Calculated properties

We ran r2SCAN on a configurationally random alloy of Zr2.25Ti0.75Si (No. 86) and found that its mixing energy is 34.8 meV/atom, its interaction parameter is 0.247 eV per shared site, its net spin moment is 0.00 μB/atom, its density is 5.68 g/cm³ and its volume above Vegard's law is 0.7 %. When monoclinic Sc6SiAs2Se3 (No. 12) is calculated with r2SCAN, the volume is 20.5 Å³/atom. We ran optB88-vdW on tetragonal HfCoPt2 (No. 123) and found that its net magnetic moment is 0.20 μB/atom. We ran r²SCAN+U on triclinic CsMo(AsO4)2 (No. 2) and found that its electron mass (at 8° from b) is 2.3 m_e and its electron mass (at 8° from the normal to the bc plane) is 9.7 m_e. We ran SevenNet-0+D3(BJ) (machine-learned potential) on rhombohedral La2TiInO6 (No. 148) (remark: without LO-TO splitting) and found that its highest zone-center phonon frequency is 529 cm-1. When TaWMn4 (F-43m) is calculated with r2SCAN, the field gradient Vzz (Mn) is -1.56 ×10²¹ V/m², the field gradient's asymmetry (Mn) is 0.44, the quadrupole coupling size (Mn) is 12.5 MHz and the highest NQR line (Mn) is 3.61 MHz. When hexagonal Rb3ReF8 (No. 186) is calculated with r2SCAN, the calculated band gap is 2.27 eV. We ran HSE06 on A15 V3Au (+0.5% uniaxial strain parallel to [001]) and found that its calculated band gap is 0.00 eV. Measurements on unstrained V3Au (A15, Pm-3n) find a band gap of 0 eV (a metal, no gap).